Computed values

Nd3Bi7 [Cmmm] was studied in r2SCAN+rVV10, where its unit cell volume (20 atoms) equals 613.2 Å³.
Ga3Al2P3As2 [R3m] was studied in PET-OMAD-S (machine-learned potential), where its unit cell volume (hexagonal axes) equals 637.1 Å³ and its number of formula units Z equals 3.
Li4Fe3V3Sb2O16 [P1] was studied in r2SCAN+U, where its cell volume (28 atoms) equals 292.0 Å³ and its volume per atom equals 10.43 Å³.
indium gallium nitride (InGaN2) [P3m1] was studied in PET-MAD-S 1.6 (machine-learned potential), where its volume of the conventional unit cell equals 53.75 Å³, its number of formula units Z equals 1 and its volume per atom equals 13.44 Å³.
Within DFT-r2SCAN, intermetallic BaSn [P6_3/mmc] is found to have a conventional cell volume of 174.6 Å³ and a number of formula units Z of 2.
LiSb [P21/c] was studied in DFT-PBE, where its volume of the unit cell (16 atoms) equals 379.5 Å³.
cesium potassium zinc chloride (CsK3Zn4Cl12) [R32] was studied in r2SCAN+rVV10, where its unit cell volume (hexagonal axes) equals 2098 Å³ and its number of formula units Z equals 3.
Within r2SCAN+rVV10, strontium calcium antimonide (SrCaSb) [I4/mmm] is found to have a volume of the conventional unit cell of 409.0 Å³, a number of formula units Z of 4 and a volume per atom of 34.08 Å³.
Within PET-OMAD-S (machine-learned potential), GaAl2BP4 [P3m1] is found to have a unit cell volume (Z = 1) of 144.5 Å³.
Within DFT-PBE, copper cadmium fluoride (CuCdF4) [I4/mcm] is found to have a unit-cell volume of 309.4 Å³, a number of formula units Z of 4 and a volume per atom of 12.89 Å³.
Within r2SCAN+rVV10, thallium lead fluoride (TlPbF3) [R3m] is found to have a conventional cell volume (hexagonal axes, Z = 3) of 302.7 Å³ and a volume per atom of 20.18 Å³.
Within PBE+D3(BJ), Cu2PF [P-4m2] (remark: doubtful: it relaxed to a cell whose proportions differ from the given one's by over 8%) is found to have a cell volume (Z = 1) of 54.25 Å³.
Within DFT-HSE06, indium aluminum oxide (In3AlO6) [P-6m2] is found to have a unit-cell volume of 121.5 Å³ and a number of formula units Z of 1.
barium magnesium selenide (Ba4MgSe5) [R-3m] was studied in DFT-PBEsol, where its cell volume (hexagonal axes) equals 953.5 Å³, its number of formula units Z equals 3 and its volume per atom equals 31.78 Å³.
Ga3Al5PAs7 [R3m] was studied in GFN1-xTB (tight binding), where its conventional cell volume (hexagonal axes) equals 1075 Å³ and its number of formula units Z equals 3.
ScC3Bi4 [R3m] was studied in r2SCAN+rVV10, where its unit cell volume (hexagonal axes, Z = 12) equals 2245 Å³.